{"compound": "monoclinic TlCuPO4", "space_group": "C2/c", "method": "DFT-r2SCAN", "Cv (T = 50 K) [J/(mol K)]": 37.8, "Cv (T = 100 K) [J/(mol K)]": 65.8, "Cv (T = 200 K) [J/(mol K)]": 102.2, "Cv (T = 298 K) [J/(mol K)]": 124.6, "Cv (T = 600 K) [J/(mol K)]": 155.4, "Cv (T = 1000 K) [J/(mol K)]": 166.6}
{"compound": "tetragonal Sc2ZrCuO", "space_group": "P4/mmm", "method": "DFT-r2SCAN", "ΔE_hull [meV per atom]": 135, "cohesive energy per atom [eV/atom]": 5.39, "N(E_F) [per eV per atom]": 0.46, "bare Sommerfeld coefficient [mJ/(mol K²)]": 5.40, "theoretical density [g/cc]": 5.31}
{"compound": "Cr3Si-type Nb3Rh", "method": "r2SCAN, harmonic, at constant volume", "harmonic phonon specific heat C_ph at 298 K using the r2SCAN functional [J/(mol K)]": 94.4}
{"compound": "Cu2Mg11O13", "space_group": "C2/m", "method": "DFT-r2SCAN", "S_vib at 50 K [J/(mol K)]": 8, "S_vib at 100 K [J/(mol K)]": 49, "S_vib at 200 K [J/(mol K)]": 218, "S_vib at 298 K [J/(mol K)]": 390, "S_vib at 600 K [J/(mol K)]": 777, "S_vib at 1000 K [J/(mol K)]": 1092}
{"compound": "Hg3(AsO4)Br", "space_group": "P213", "method": "DFT-r2SCAN", "S_vib at 50 K [J/(mol K)]": 70.2, "S_vib at 100 K [J/(mol K)]": 139.5, "S_vib at 200 K [J/(mol K)]": 240.3, "S_vib at 298 K [J/(mol K)]": 311.4, "S_vib at 600 K [J/(mol K)]": 452.7, "S_vib at 1000 K [J/(mol K)]": 563.4}
{"compound": "triclinic Tl2PdAs4Se6S2", "space_group": "P-1", "method": "r2SCAN+rVV10, harmonic", "upper edge divided by lower edge of the lowest-frequency gap in the r2SCAN phonon spectrum (set to 1 without a gap)": 1.1, "E_ZPE (r2SCAN) [meV per atom]": 26.3, "phonon entropy at 298 K calculated with r2SCAN [J/(mol K)]": 634}
{"compound": "tetragonal VW4Ir5", "space_group": "P4/mmm", "method": "DFT-r2SCAN", "ΔE_hull [meV per atom]": 18, "cohesive energy per atom [eV/atom]": 7.56, "N(E_F) [per eV per atom]": 0.48, "bare Sommerfeld coefficient [mJ/(mol K²)]": 11.4, "theoretical density [g/cc]": 19.81, "E_form (SOC) [eV/atom]": -0.337}
{"compound": "Ni9Pd2Pt", "space_group": "P4/mmm", "method": "DFT-r2SCAN", "ΔE_hull [meV per atom]": 28, "cohesive energy per atom [eV/atom]": 4.65, "N(E_F) [per eV per atom]": 1.25, "bare Sommerfeld coefficient [mJ/(mol K²)]": 35.3, "theoretical density [g/cc]": 10.98, "E_form (SOC) [eV/atom]": -0.006}
{"compound": "Sr2InAlO5", "space_group": "Cmc21", "method": "DFT-r2SCAN", "Cv (T = 50 K) [J/(mol K)]": 30.6, "Cv (T = 100 K) [J/(mol K)]": 78.3, "Cv (T = 200 K) [J/(mol K)]": 145.8, "Cv (T = 298 K) [J/(mol K)]": 178.2, "Cv (T = 600 K) [J/(mol K)]": 210.6, "Cv (T = 1000 K) [J/(mol K)]": 219.6}
{"compound": "tetragonal Nb2V2Si4As3P", "space_group": "I4mm", "method": "PBEsol+DMFT", "electronic specific-heat coefficient γ [mJ/(mol K²)]": 6.85}
{"compound": "monoclinic V3S4", "space_group": "C2/m", "method": "DFT-r2SCAN", "heat capacity at constant pressure (T = 300 K) [J/(mol K)]": 156.1, "gravimetric heat capacity (T = 300 K) [J/g·K]": 0.555, "molar electronic heat capacity C_e [J/(mol K)]": 0.7}
{"compound": "YAl", "space_group": "Pm-3m", "method": "DFT-PBEsol", "orientation-averaged linear thermal expansion coefficient α_L(300 K) [×10⁻⁶ K⁻¹]": 12.51, "mode-averaged Grüneisen parameter at T = 300 K": 1.471, "heat capacity at 300 K under constant pressure [J/(mol K)]": 47.94, "entropy at 298.15 K [J/(mol K)]": 64.90}
{"compound": "tetragonal Bi2Cu2O5", "space_group": "P4_2/m", "method": "PET-OMat, harmonic, on a structure that the potential relaxed and DFT didn't", "first phononic band gap edge ratio from a machine-learned interatomic potential (upper/lower, 1 when there is no gap)": 1, "zero-point vibrational energy (ZPVE) from a machine-learning interatomic potential [meV per atom]": 46.2, "MLIP vibrational entropy S_vib at 298 K [J/(mol K)]": 252.0}
{"compound": "monoclinic CoNi2", "space_group": "C2/m", "system": "uniaxial [010] strain of -3%, laterally clamped", "method": "PBEsol+DMFT", "electronic specific-heat coefficient γ [mJ/(mol K²)]": 52.20}
{"compound": "monoclinic Y2Ru2B2C", "space_group": "C2/m", "method": "DFT-r2SCAN", "ΔE_hull [meV per atom]": 11, "cohesive energy per atom [eV/atom]": 6.41, "N(E_F) [per eV per atom]": 0.35, "bare Sommerfeld coefficient [mJ/(mol K²)]": 5.81, "theoretical density [g/cc]": 6.58}
{"compound": "scheelite-type BaWO4", "space_group": "I41/a", "system": "started as I41/a", "method": "DFT-r2SCAN", "wavenumber of the lowest-lying optical phonon at the Brillouin zone centre (negative if imaginary) [cm⁻¹]": 61.49, "orientation-averaged linear thermal expansion coefficient α_L(300 K) [×10⁻⁶ K⁻¹]": 11.51, "mode-averaged Grüneisen parameter at T = 300 K": 1.142, "heat capacity at 300 K under constant pressure [J/(mol K)]": 117.42, "entropy at 298.15 K [J/(mol K)]": 153.84, "measured": "linear thermal expansion coefficient 4.43 10⁻⁶/K (scheelite, in the basal plane, 303 K, X-ray powder diffraction), heat capacity 133.8 J/(mol K) (298 K), standard entropy 154.1 J/(mol K) (298 K)"}
{"compound": "CoMnCrO4", "space_group": "P4122", "method": "r2SCAN+U", "S_vib at 50 K [J/(mol K)]": 3.5, "S_vib at 100 K [J/(mol K)]": 18.2, "S_vib at 200 K [J/(mol K)]": 61.6, "S_vib at 298 K [J/(mol K)]": 105.7, "S_vib at 600 K [J/(mol K)]": 207.9, "S_vib at 1000 K [J/(mol K)]": 291.9}
{"compound": "hexagonal Ta3AuC2", "space_group": "P6_3/mmc", "method": "DFT-r2SCAN", "ΔE_hull [meV per atom]": 54, "cohesive energy per atom [eV/atom]": 7.62, "N(E_F) [per eV per atom]": 0.30, "bare Sommerfeld coefficient [mJ/(mol K²)]": 4.20, "theoretical density [g/cc]": 15.52, "E_form (SOC) [eV/atom]": -0.546}
{"compound": "tetragonal HoCuAs2", "space_group": "P4/nmm", "method": "DFT-r2SCAN", "ΔE_hull [meV per atom]": 0.0, "N(E_F) [per eV per atom]": 0.19, "bare Sommerfeld coefficient [mJ/(mol K²)]": 1.80, "theoretical density [g/cc]": 8.54}
{"compound": "tetragonal Hf2MoZn", "space_group": "P4/mmm", "method": "DFT-r2SCAN", "ΔE_hull [meV per atom]": 55, "cohesive energy per atom [eV/atom]": 5.10, "N(E_F) [per eV per atom]": 0.86, "bare Sommerfeld coefficient [mJ/(mol K²)]": 8.08, "theoretical density [g/cc]": 12, "E_form (SOC) [eV/atom]": -0.150}
{"compound": "CaIrAs", "space_group": "I41md", "method": "DFT-r2SCAN", "ΔE_hull [meV per atom]": 27, "cohesive energy per atom [eV/atom]": 4.89, "N(E_F) [per eV per atom]": 0.44, "bare Sommerfeld coefficient [mJ/(mol K²)]": 3.12, "theoretical density [g/cc]": 8.10, "E_form (SOC) [eV/atom]": -0.849}
{"compound": "doubly substituted Cu3Al (Cu → Au at 9 of 18 Cu sites, Al → Pb at 1 of 6 Al sites)", "method": "DFT-r2SCAN", "volume change vs. the unreacted elements [%]": -2.87, "formation enthalpy [eV/atom]": -0.167, "energy relative to competing phases [eV/atom]": 0.038}
{"compound": "monoclinic InSiTe3", "space_group": "C2/m", "method": "r2SCAN+rVV10", "S_vib at 50 K [J/(mol K)]": 39.0, "S_vib at 100 K [J/(mol K)]": 91.5, "S_vib at 200 K [J/(mol K)]": 161.5, "S_vib at 298 K [J/(mol K)]": 207.5, "S_vib at 600 K [J/(mol K)]": 291.5, "S_vib at 1000 K [J/(mol K)]": 354.5}
{"compound": "TlCuZrS3", "space_group": "Cmcm", "method": "DFT-r2SCAN", "Cv (T = 50 K) [J/(mol K)]": 51.0, "Cv (T = 100 K) [J/(mol K)]": 91.2, "Cv (T = 200 K) [J/(mol K)]": 127.8, "Cv (T = 298 K) [J/(mol K)]": 139.2, "Cv (T = 600 K) [J/(mol K)]": 147.0, "Cv (T = 1000 K) [J/(mol K)]": 148.8}